Calculated properties

When Am2O2At (C2/m) is calculated with r2SCAN, the net μ_spin (SOC) is 12.70 μB per formula unit. When a Ba2 Bi1 O6 Sb1(111) slab (Fm-3m) is calculated with r2SCAN, the surface ionization energy is 3.5 eV. When Ho1 Tl3 (Pm-3m) is calculated with r2SCAN, the stiffness matrix element C11 is 72.7 GPa, the stiffness matrix element C12 is 47.5 GPa and the stiffness matrix element C44 is 21.3 GPa. When Ba2 Pd6 Pt1 Si1 (C2/m) is calculated with r2SCAN, the reflectivity at 450 nm is 52 %, the reflectivity at 550 nm is 53 %, the reflectivity at 633 nm is 52 % and the reflectivity at 650 nm is 52 %. When Ga-terminated 211 MAX-structured Ti2GaC(0001) covered by Na(110) is calculated with r²SCAN+rVV10, the work of separation W_sep is 1.22 J m⁻², the adhesion work (no more than twice the surface energy of the metal) is 0.53 J m⁻², the wetting angle is 0 degrees and the interfacial distance is 2.15 Å. We ran r2SCAN on Ag2 Ir1 Sc3 (Cmmm) and found that its ħω_p (intraband, unscreened) is 4.37 eV, its unscreened plasma energy (minimum over polarisation directions) is 3.96 eV, its ħω of the lowest plasmon is 11.64 eV, its plasmonic FOM (−Re ε/Im ε) at 633 nm is 0.39, its total solar absorptance of an opaque surface is 42 % and its fraction of daylight transmitted by a 10-nm-thick film is 48 %. We ran PET-OMAD-S+D3(BJ) (machine-learned potential) on Al2PSb (R3m) (-4.5% biaxial strain in the (10-10) plane) and found that its volume is 23 Å³ per atom. We ran r2SCAN on Er1 Rh1 Sn1 (P-62m) and found that its single-axis rms displacement u_rms (Er, 0 K) is 0.034 Å, its single-axis rms displacement u_rms (Rh, 0 K) is 0.039 Å and its single-axis rms displacement u_rms (Sn, 0 K) is 0.036 Å.